Simulation summary

- cubic MoSe2 (Pa-3): PBEsol unit cell volume (12 atoms) 236.9 Å³, volume per atom 19.75 Å³
- monoclinic Na2Ag3Br5 (C2/m): GAM unit cell volume (20 atoms) 559.8 Å³
- CaTi4Sn3O12 (I4mm): r2SCAN conventional cell volume (40 atoms) 522.8 Å³
- V4O7F5 (P1): r²SCAN+U unit cell volume 196.0 Å³, number of formula units Z 1, volume per atom 12.25 Å³
- tetragonal WIr2Co (P4/mmm): r2SCAN volume of the unit cell 54.50 Å³, number of formula units Z 1, volume per atom 13.62 Å³
- FeB-type MnB (Pnma): PBE cell volume 66.69 Å³, number of formula units Z 4, volume per atom 8.336 Å³
- orthorhombic SiSn (Imm2): PET-OMAD-S (machine-learned potential) unit cell volume 321.0 Å³, number of formula units Z 6
- low quartz (SiO2): non-SCC DFTB (tight binding) unit cell volume (9 atoms) 110.7 Å³
- cubic YHg (Pm-3m): r2SCAN unit cell volume 50.91 Å³, number of formula units Z 1, volume per atom 25.46 Å³
- orthorhombic Rb2Bi3 (Immm): r2SCAN unit cell volume 421.6 Å³, number of formula units Z 2
- Nb6Cr (C2/m): vdW-DF-cx conventional cell volume 234.6 Å³, number of formula units Z 2
- trigonal PdCd2 (P-3m1): HSE06 cell volume 57.21 Å³, number of formula units Z 1, volume per atom 19.07 Å³
- rhombohedral Y3InN4 (R-3m): WC cell volume (hexagonal axes) 335.5 Å³, number of formula units Z 3
- monoclinic RuO4 (C2/c): PET-OMat-S+D3(BJ) (machine-learned potential) conventional cell volume (Z = 4) 313.5 Å³
- tetragonal BaAu2S2 (I41/amd): r2SCAN conventional cell volume 541.8 Å³, number of formula units Z 4
- Cr3Si4 (I4/mmm): r2SCAN cell volume 162.3 Å³, number of atoms in the cell 14